Calculated properties

compound & space group & system & method & result \\
\hline
tetragonal Sc₂IrCo & I4₁/amd & - & PBEsol+DMFT & max. long-lived d moment (PM state) 0.269 Bohr magnetons; max. d-shell μ_inst 1.431 Bohr magnetons; quasiparticle mass renormalisation 1.422 \\
tetragonal BaRhCoP₂ & I4̄m2 & on the lattice of BaRhCoAs2 & PBEsol+DMFT & max. long-lived d moment (PM state) 0.369 Bohr magnetons; max. d-shell μ_inst 1.452 Bohr magnetons; quasiparticle mass renormalisation 1.339 \\
Ti8Si2CN3 & Cm & - & PBEsol+DMFT & max. long-lived d moment (PM state) 0.128 Bohr magnetons; max. d-shell μ_inst 1.561 Bohr magnetons; quasiparticle mass renormalisation 1.170 \\
tetragonal spinel ZnV₂O₄ & - & - & PBEsol+DMFT & max. long-lived d moment (PM state) 1.894 Bohr magnetons; max. d-shell μ_inst 2.132 Bohr magnetons \\
tetragonal VWMoMn & P4₂/mmc & - & PBEsol+DMFT & max. long-lived d moment (PM state) 0.190 Bohr magnetons; max. d-shell μ_inst 1.964 Bohr magnetons; quasiparticle mass renormalisation 1.188 \\
CuAl2O4 & Fd-3m & +0.5% uniaxial strain along [111] & PBEsol+DMFT & max. long-lived d moment (PM state) 0.946 Bohr magnetons; max. d-shell μ_inst 0.975 Bohr magnetons \\
trigonal CrHfCN & P3m1 & neutral hafnium vacancy (V_Hf) (next to 3 C and 3 N), 48-atom cell & PBEsol+DMFT & max. long-lived d moment (PM state) 2.584 Bohr magnetons; max. d-shell μ_inst 2.952 Bohr magnetons \\
Co6ZnGaPb4 & P6/mmm & - & PBEsol+DMFT & max. long-lived d moment (PM state) 0.580 Bohr magnetons; max. d-shell μ_inst 1.463 Bohr magnetons; quasiparticle mass renormalisation 1.973 \\